Simulation summary

compound; theory; remark; result
amorphous Ge27Se56Te17; r2SCAN+rVV10; "a learned potential made the glass; this method failed its lab check; its conductivities tend to be low"; "Allen-Feldman thermal conductivity (100 K) 0.122 W/(m K); Allen-Feldman thermal conductivity (150 K) 0.130 W/(m K); Allen-Feldman thermal conductivity (200 K) 0.133 W/(m K); Allen-Feldman thermal conductivity (250 K) 0.135 W/(m K); Allen-Feldman thermal conductivity (400 K) 0.137 W/(m K); Allen-Feldman thermal conductivity (500 K) 0.137 W/(m K)"
amorphous Sb27As17Si12Se44; r2SCAN+rVV10; "a learned potential made the glass; this method failed its lab check; its conductivities tend to be low"; Allen-Feldman thermal conductivity (600 K) 0.142 W/(m K)
glassy Si67N23H10 (density 2.348 g/cm³); r2SCAN+rVV10; "a learned potential made the glass; this method failed its lab check; its conductivities tend to be low"; Allen-Feldman thermal conductivity (600 K) 0.815 W/(m K)
glassy As15Ge12Se63Te10; r2SCAN+rVV10; "a learned potential made the glass; this method failed its lab check; its conductivities tend to be low"; Allen-Feldman thermal conductivity (600 K) 0.136 W/(m K)
glassy Si39Ge26Te35; r2SCAN+rVV10; "a learned potential made the glass; this method failed its lab check; its conductivities tend to be low"; Allen-Feldman thermal conductivity (600 K) 0.182 W/(m K)
glassy 43.8B2O3-21.5P2O5-34.7SiO2 (mol%); r2SCAN+rVV10; "a learned potential made the glass; this method failed its lab check; its conductivities tend to be low"; "Allen-Feldman thermal conductivity (100 K) 0.352 W/(m K); Allen-Feldman thermal conductivity (150 K) 0.483 W/(m K); Allen-Feldman thermal conductivity (200 K) 0.584 W/(m K); Allen-Feldman thermal conductivity (250 K) 0.662 W/(m K); Allen-Feldman thermal conductivity (400 K) 0.816 W/(m K); Allen-Feldman thermal conductivity (500 K) 0.880 W/(m K)"
glassy 65.8HfO2-23.5Sc2O3-10.7La2O3 (mol%); r2SCAN+rVV10; "a learned potential made the glass; this method failed its lab check; its conductivities tend to be low"; Allen-Feldman thermal conductivity (600 K) 0.954 W/(m K)
amorphous Si55Al45 oxide; r2SCAN+rVV10; "a learned potential made the glass; this method failed its lab check; its conductivities tend to be low"; Allen-Feldman thermal conductivity (600 K) 1.23 W/(m K)